DFT results

We ran WC on YAg$_{2}$Zn$_{2}$ (I4/mmm) (-2.4% biaxial strain parallel to (110)) and found that its density of states within about 0.2 eV of the Fermi energy is 0.533 states/eV per atom, its strain-induced change in total energy is 12.88 meV atom⁻¹ and its avg. in-plane stress (+ = tension) is -4.686 GPa.
When CaHfAs$_{2}$ (R$\bar{3}$m) is calculated with DFT-r2SCAN, the average interband contribution to Im(ε) in the 800–2500 nm range is 7.6.
When LaZnHfAs3 (P21/m) (+1.2% uniaxial strain along [001]) is calculated with DFT-PBEsol, the density of states within about 0.4 eV of the Fermi energy is 0.149 states/eV per atom, the strain-induced change in total energy is 0.853 meV atom⁻¹ and the axial stress under uniaxial loading (tensile positive) is 1.046 GPa.
We ran r2SCAN with HSE06 band edges on interstitial H in HfTiO4 (I41/a) (in the growth that favours it most) and found that its ΔH$_{f}$ (E$_{F}$ = E$_{VBM}$ + E$_{g}$/2) is 0.57 eV.
When a substitutional C impurity at the N site ($\mathrm{C_{N}}$) in Ga$_{7}$BN$_{8}$ (Cm) (4b site (0.08, 0.28, 0.53)) is calculated with r2SCAN with HSE06 band edges, the PL band width W(300 K) for electron capture by the 0 state is 0.49 eV.
We ran DFT-r2SCAN on Li substituting for Ni (next to 3 Fe, 6 Ni and 3 Pd) in Fe2CoPd3Ni2 (R3m) (12.5% Li) and found that its density of states within about 0.4 eV of the Fermi energy is 0.865 states/eV per atom, its spin polarisation of the electronic states near the Fermi level is -61.85 %, its net spin magnetization integrated over the cell is 39.57 Bohr magnetons and its maximum spin magnetic moment on a single atom is 3.050 Bohr magnetons.
When electron carriers in AlNbO$_{4}$ (P2/c) is calculated with HSE06 with spin–orbit coupling, the Seebeck coefficient S at T = 600 K and doping concentration 1e+18 cm⁻³ is -725 μV K⁻¹, the Seebeck coefficient S at T = 600 K and doping concentration 1e+19 cm⁻³ is -527 μV K⁻¹, the Seebeck coefficient S at T = 600 K and doping concentration 1e+20 cm⁻³ is -333 μV K⁻¹ and the Seebeck coefficient S at T = 600 K and doping concentration 1e+21 cm⁻³ is -165 μV K⁻¹.
We ran DFT-r2SCAN on UB$_{2}$C (R$\bar{3}$m) and found that its volume per atom is 11.3 A^3/atom.